Simulation summary

Crystal; Symmetry; measured; Functional; Result
NH4TlCl3; P1, no. 1; -; r2SCAN+rVV10; "energy above hull 19 meV/atom; cohesive energy 3.07 eV/atom; density 3.44 g/cm³; formation energy with spin-orbit coupling -0.790 eV/atom"
Bi(IO3)3; P21/c; -; r²SCAN; "energy above hull 0.0 meV/atom; cohesive energy 2.95 eV/atom; density 5.98 g/cm³; formation energy with spin-orbit coupling -0.463 eV/atom"
C6H19N7O4; P-1, no. 2; -; r2SCAN+rVV10; "energy above hull 56 meV/atom; cohesive energy 4.25 eV/atom; density 1.32 g/cm³"
CoAuS2; R-3m, no. 166; -; r²SCAN; "energy above hull 0.0 meV/atom; cohesive energy 3.96 eV/atom; density 7.89 g/cm³; formation energy with spin-orbit coupling -0.436 eV/atom"
ZnMn3O7·3H2O; R-3, no. 148; density 4 g/cm³ (chalcophanite); r2SCAN+U+rVV10; "energy above hull 0.0 meV/atom; density 3.94 g/cm³"
Tl2GaPuBr6; P21/c; -; r2SCAN+U; "energy above hull 59 meV/atom; density 5.64 g/cm³"
K3YTe2O9; P6_3/mmc, no. 194; -; r²SCAN; "energy above hull 0.0 meV/atom; cohesive energy 4.42 eV/atom; density 4.51 g/cm³; formation energy with spin-orbit coupling -1.960 eV/atom"
C11H12O5; P-1, no. 2; -; r2SCAN+rVV10; "energy above hull 231 meV/atom; cohesive energy 4.90 eV/atom; density 1.56 g/cm³"
CH5MnO4P; Pnma, no. 62; -; r2SCAN+rVV10; "energy above hull 40 meV/atom; cohesive energy 4.44 eV/atom; density 2.35 g/cm³"
Ac2Ti2O7; Cmc2_1, no. 36; -; r²SCAN; "energy above hull 0.0 meV/atom; cohesive energy 6.94 eV/atom; density 7.51 g/cm³; formation energy with spin-orbit coupling -3.635 eV/atom"
CaSn2S4; Pnma, no. 62; -; r2SCAN+rVV10; "energy above hull 79 meV/atom; cohesive energy 4.07 eV/atom; density 3.56 g/cm³; formation energy with spin-orbit coupling -0.998 eV/atom"
Bi2Cu(SeO3)4; P2_1/c, no. 14; -; r2SCAN+U; "energy above hull 0.0 meV/atom; density 5.67 g/cm³; formation energy with spin-orbit coupling -1.021 eV/atom"